{"compound": "Np3 Rb3 S8 U1", "space_group": "R-3m", "method": "r2SCAN+rVV10", "hole effective density of states (Nv) at room temperature [cm^-3]": 6.2e+19, "E(VB) − E(VB−1) in the spin channel of the valence-band maximum [eV]": 0.00, "energy separation between the spin-up and spin-down valence-band maxima [eV]": 2.25}